DFT results

MgCd2Hg2S5 (R3m); optB88-vdW; conduction-band effective mass: 0.08 m_0
Al2O3 (Pbcn), vacant O site, Wyckoff 4c, x = 0, y = 0.95, z = 0.25; r2SCAN with HSE06 band edges (remark: further charges may be stable); zero-phonon line for hole capture in charge state +1: 4.13 eV; Franck–Condon shift for hole capture at charge +1: 1.84 eV; mean phonon energy ħω for hole capture at q = +1: 69 meV; Huang–Rhys factor (lower bound) for hole capture in the +1 charge state: 26.8; classical activation barrier to radiationless hole capture at a centre of charge +1: 0.71 eV; free-to-bound emission peak (radiative hole capture, initial q = +1): 2.29 eV
In2SnTe4 (I-4); r²SCAN; NLO coefficient d_powder: 255 pm/V; largest second-harmonic generation d coefficient for all-parallel polarisations: 349 pm/V; Miller δ: 0.119 pm/V
YScInAl (P4mm); r²SCAN; volume per atom: 22.8 Å³/atom
PaCuGeO (P4/nmm); r²SCAN; optical reflectivity R at 450 nm: 38 %; optical reflectivity R at 550 nm: 52 %; optical reflectivity R at 633 nm: 59 %; optical reflectivity R at 650 nm: 60 %
TaMoN (P4/nmm); RPA on RPBE's orbitals, for r2SCAN+rVV10's lowest face; E_surf (RPA): 1.78 J m-2
RbHoSe2 (R-3m), n-type carriers; HSE06; absolute Seebeck coefficient S(T = 600 K) at doping level N = 1e+18 cm⁻³: -615 μV K⁻¹; absolute Seebeck coefficient S(T = 600 K) at doping level N = 1e+19 cm⁻³: -417 μV K⁻¹; absolute Seebeck coefficient S(T = 600 K) at doping level N = 1e+20 cm⁻³: -226 μV K⁻¹; absolute Seebeck coefficient S(T = 600 K) at doping level N = 1e+21 cm⁻³: -77 μV K⁻¹
HoICl2 (C2/m); r2SCAN+rVV10 (remark: 4f levels left out); energy above the convex hull: 10 meV atom⁻¹; calculated density: 4.47 g/cm^3; SOC-corrected formation energy: -2.311 eV/atom
InGa2N3 (Cmc2_1), n-type carriers; HSE06 + SOC; absolute Seebeck coefficient S(T = 600 K) at doping level N = 1e+18 cm⁻³: -355 μV K⁻¹; absolute Seebeck coefficient S(T = 600 K) at doping level N = 1e+19 cm⁻³: -171 μV K⁻¹; absolute Seebeck coefficient S(T = 600 K) at doping level N = 1e+20 cm⁻³: -53 μV K⁻¹
LaYMg17 (R3m); r²SCAN; (ρλ)_max (worst transport axis): 29.0 ×10⁻¹⁶ Ω m²
Ba2Ca3O5 (P2_1/m); r²SCAN; magnetic moment: 0.00 μB/atom
LiTiSe2 (R-3m); GGA-PBEsol; N(E) within ~0.2 eV of EF: 0.588 states/eV per atom; mean Fermi speed: 3.087 10⁵ m/s; spin polarisation of the electronic states near the Fermi level: 13.85 %; max. atomic spin moment ms: 0.218 μ_B
CsAg2Ca2F7 (I4/mmm); r²SCAN; energy above the convex hull: 76 meV atom⁻¹; cohesion energy: 4.33 eV/atom; calculated density: 4.45 g/cm^3
Na2Cr2PaS6 (C2/m); r²SCAN; formation energy: -1.42 eV/atom
Al4Sb3As (R-3m), 4.5 GPa; GGA-PBEsol; lowest optical phonon frequency at Γ (imaginary shown as negative): 68.19 cm-1
RhGaAl (I4mm); r²SCAN; dNN(Rh–Al): 2.61 Å; dNN(Rh–Ga): 2.64 Å
Cd2Zn3Se3Te2 (R3m), -1% biaxial strain in the (11-20) plane; Stillinger-Weber (force field); elastic strain energy: 1.765 meV atom⁻¹; average in-plane stress (tensile positive): -1.062 GPa
CsAgTeS3 (P2_13); r2SCAN+rVV10; calculated density: 3.92 g/cm^3; E_hull (compound itself excluded from the hull): 43 meV atom⁻¹; cohesion energy: 3.10 eV/atom
Ca2MnSnO6 (P2_1/c), (111) face; r2SCAN+U; VBM depth below vacuum: 6.45 eV
Ti3W2 (R-3m); EAM (force field); lowest optical phonon frequency at Γ (imaginary shown as negative): 150.9 cm-1
YScZn (P4/nmm); r²SCAN; volume per atom: 23.9 Å³/atom
La4CoCu2 (C2/m); r²SCAN; 44 component of the elastic stiffness tensor in Voigt notation: 13.3 GPa; 55 component of the elastic stiffness tensor in Voigt notation: 14.7 GPa; 66 component of the elastic stiffness tensor in Voigt notation: 16.4 GPa; 15 component of the elastic stiffness tensor in Voigt notation: -3.3 GPa; 25 component of the elastic stiffness tensor in Voigt notation: 2.8 GPa; 35 component of the elastic stiffness tensor in Voigt notation: -8.9 GPa
BiAs2Te3 (P-3m1); vdW-DF-cx; volume per atom: 29.0 Å³/atom
SrAs2O6 (P-31m); r²SCAN; gravimetric heat capacity at constant volume (298 K): 0.470 J/(g K)